- Ba2NH (R-3m, #166), H vacancy, optimal growth conditions for forming the defect: r2SCAN with HSE06 band edges formation energy at the VBM for charge state +1 -1.19 eV, formation energy at the VBM for charge state 0 0.79 eV